crystal & space group & case & method & computed bandgap [eV] \\
\hline
monoclinic S₄Se₂Sn₃ & Cm & - & rVV10 & 0.66 \\
Ti3SnO8 & P2 & +1.5% uniaxial strain along [100] & GFN1-xTB (tight binding) & 1.91 \\
orthorhombic AgGeO₃ & Pmma & - & HSE06 & 2.16 \\
trigonal AgCeF₆Tl & P3̄1c & - & r2SCAN & 1.10 \\
monoclinic Ag₂CdSe₃SiTe & Cm & - & HSE06 & 1.21 \\
rhombohedral C₂MgMnO₆ & R3̄ & -1% biaxial strain in the (10-10) plane & HSE06 & 5.48 \\
RbScSe4 & P4/nbm & - & HSE06 & 0.92 \\
Cd2SnGeP2Bi2 & C2 & - & HSE06 & 0.00 \\
orthorhombic Al₂Ir₆Zn₃Zr & Immm & +0.75% biaxial strain in the (100) plane & BLYP & 0.00 \\
hexagonal Nb₆O₂₅Sr₁₀ & P6̄ & - & r2SCAN+rVV10 & 2.56 \\
Fr6Te2SeS & P3 & - & HSE06 & 2.17 \\
orthorhombic Al₇Ni₅Sc & Imm2 & - & r2SCAN & 0.00 \\
trigonal Cu₂KP₂Y & P3̄m1 & - & HSE06 & 0.00 \\
orthorhombic CdPbSe₂ & Pmc2₁ & - & r2SCAN0 & 2.72 \\
tetragonal HgS₃Sn₂ & I4/mmm & - & SCAN+rVV10 & 0.00 \\
monoclinic BiS₄Ta & P2/m & - & r2SCAN+D3(BJ) & 0.00 \\